[r2SCAN+rVV10] magnesium polonide (MgPo) [F-43m, No. 216]: crystallographic density Dx = 5.33 g/cm^3, energy relative to the most stable decomposition products = -367 meV atom⁻¹, crystal binding energy relative to isolated atoms = 2.86 eV/atom [measured: MgPo (NiAs type, P63/mmc): density 6.7 g/cm³ (calculated from lattice parameters)]
[r²SCAN] BiMoO₄Cl [C2/m, No. 12]: occupation n_2p per O atom = 4.8, mean energy of the filled oxygen 2p states measured from the valence band edge = -2.33 eV, occupation n_3p per Cl atom = 5.5, mean energy of the filled chlorine 3p states measured from the valence band edge = -0.99 eV
[r2SCAN+rVV10] PtGe(011) grown on CaH₂(001): minimum interfacial distance = 1.68 Å, interface dipole = 2.37 eV
[optPBE-vdW] BeCdSeTe [Pmm2, No. 25], +1.5% biaxial strain in the (100) plane: average volume per atom = 26.7 Å³/atom
[r²SCAN] KNa₂CuF₆ [P2₁/c, No. 14]: magnitude of CQ(Na) = 2.02 MHz, highest-frequency Na NQR line = 1.05 MHz, principal component of the electric field gradient at the copper site = -1.50 ×10²¹ V/m², Cu-site field-gradient asymmetry parameter = 0.48, magnitude of CQ(Cu) = 7.96 MHz, highest-frequency Cu NQR line = 4.13 MHz
[r2SCAN + SOC] ordered Mg₀.₂₅Cd₀.₇₅Se [P-43m, No. 215], mobile holes (h⁺): Seebeck coefficient S at T = 600 K and doping concentration 1e+18 cm⁻³ = 643 μV/K, Seebeck coefficient S at T = 600 K and doping concentration 1e+19 cm⁻³ = 446 μV/K, Seebeck coefficient S at T = 600 K and doping concentration 1e+20 cm⁻³ = 255 μV/K, Seebeck coefficient S at T = 600 K and doping concentration 1e+21 cm⁻³ = 110 μV/K
[r²SCAN] barium yttrium oxide (BaY₂O₄) [Cmcm, No. 63], at 600 K: phonon frequency below which 50% of the heat is carried = 66 cm⁻¹, phonon frequency below which 90% of the heat is carried = 188 cm⁻¹
[r2SCAN+U] Na₃CoF₇ [Cm, No. 8]: calculated Eg = 0.73 eV
[r2SCAN+rVV10] La₂MgAlTe₅ [Cmc2₁, No. 36]: ρλ along the worst axis = 564 ×10⁻¹⁶ Ω m²
[optB86b-vdW] RhPt [R-3m, No. 166]: calculated Eg = 0.00 eV
[r²SCAN] LuCuIn [P-62m, No. 189]: CIE L* = 79, CIE a* = 0.00, yellowness (b*) = 4, colour coordinate C* (CIELAB) = 4
[r²SCAN] Sr₂Ag₂Au [C2/m, No. 12]: C11 = 56.9 GPa, C12 = 28.8 GPa, C13 = 26.2 GPa, C22 = 63.2 GPa, C23 = 34.8 GPa, C33 = 53.4 GPa
[HSE06] dichromium nitride (Cr₂N) [P2/c, No. 13]: calculated direct band gap = 0.65 eV
[r²SCAN] hexagonal nickel nitride, Bi at infinite dilution (remark: it replaces Ni): solution energy referenced to the solute chemical potential at saturation = 3.48 eV, solute misfit volume = 16.2 Å³ per solute atom
[r²SCAN] γ-Sr₂GeSe₄: magnetic moment per atom = 0.00 μ_B/atom
[vdW-DF-cx] Ru2Mo2Si3Ge [P4mm]: density of states N(E) averaged over approximately EF ± 0.2 eV = 0.634 states/eV per atom
[r2SCAN+rVV10] strontium bromide (SrBr₂) [Pnma, No. 62]: K/μ = 2.14, longitudinal sound velocity vL = 3.06 km s⁻¹, transverse sound velocity = 1.64 km s⁻¹, average sound velocity = 1.84 km s⁻¹, characteristic Debye temperature Θ = 169 K, theoretical minimum κL = 0.34 W/(m·K)
[r2SCAN+U+rVV10] NiO2 [P63mc], at 600 K: median free path of the heat carriers = 82 nm, median speed of heat-carrying phonons = 5.2 km s⁻¹, median relaxation time of heat-carrying phonons = 11 ps
[HSE06 + SOC] BaGe2P2 [P42mc], holes: peak thermoelectric power factor per relaxation time at 300 K = 4.9 ×10¹⁰ W/(m K² s), peak thermoelectric power factor per relaxation time at 900 K = 18 ×10¹⁰ W/(m K² s)
[r2SCAN+rVV10 with HSE06 band edges] SrLaAuSe₂S [Cmcm, No. 63], selenium vacancy defect (VSe) (remark: further charges may be stable): FWHM at 300 K of the luminescence from electron capture by a centre of charge +2 = 0.50 eV
[rVV10] magnesium telluride (MgTe) [R-3m, No. 166], ultrathin sheet, 2 layers: cleavage energy Ecl = 0.27 J m⁻²
[r²SCAN] CaYAuZn [P4mm, No. 99]: absorptive part of the interband relative permittivity at 0.5 eV = 100, absorptive part of the interband relative permittivity at 0.75 eV = 51, absorptive part of the interband relative permittivity at 1 eV = 28, absorptive part of the interband relative permittivity at 1.25 eV = 22, absorptive part of the interband relative permittivity at 1.5 eV = 14, absorptive part of the interband relative permittivity at 2 eV = 7.5
[r²SCAN] Ca8PtZn2 [Cm]: plasma energy ħω_p = 2.43 eV, Fermi-surface rms average of vF = 3.14 ×10⁵ m/s, ρλ = 28.4 ×10⁻¹⁶ Ω m², minimum plasma energy ħω_p = 2.10 eV, maximum Drude plasma frequency = 2.63 eV, electrical resistivity times electron mean free path (ρ·λ) for transport along the best axis = 25.8 ×10⁻¹⁶ Ω m²
[AMSET without the carriers' screening of phonons (r2SCAN's bands fitted to HSE06's, with spin-orbit coupling)] BiSiTe₃ [R-3, No. 148], temperature: 600, bands: hse06, carriers: holes, doping: 19: POP share of the total hole scattering rate at 600 K (pure crystal) = 94 %, intrinsic hole–polar-phonon scattering rate at 600 K = 120.4 per ps, electrical conductivity σ computed with AMSET for 10¹⁹ cm⁻³ hole doping at 600 K = 41 S/cm, p-type Seebeck coefficient S (10¹⁹ cm⁻³, 600 K, AMSET) = 303 μV/K